Calculated properties

When monoclinic Zn3Be2S5 [Cm] is calculated with HSE06, the unit cell volume (40 atoms) is 700.4 Å³.